{"formula": "Lu3CuO6", "sg": "P-1", "xc": "HSE", "longest distance from O to its first shell of neighbours [Å]": 2.267}
{"formula": "Bi2 O6 Te1", "sg": "Cmce, no. 64", "case": "-2% biaxial strain in the (100) plane", "xc": "r²SCAN", "longest distance from O to its first shell of neighbours [Å]": 2.322, "strain normal to the (100) plane [%]": 1.359}
{"formula": "Nb2 O5", "sg": "Pmma, no. 51", "case": "+2% biaxial strain in the (001) plane", "xc": "r²SCAN", "longest distance from O to its first shell of neighbours [Å]": 2.113, "strain normal to the (001) plane [%]": -1.116}
{"formula": "C1 Hf3 O2", "sg": "Immm, no. 71", "case": "-2% biaxial strain in the (001) plane", "xc": "r²SCAN", "longest distance from O to its first shell of neighbours [Å]": 2.433, "strain normal to the (001) plane [%]": 2.107}
{"formula": "Hf1 O4 Sn1", "sg": "Cmmm, no. 65", "xc": "r²SCAN", "longest distance from O to its first shell of neighbours [Å]": 2.081}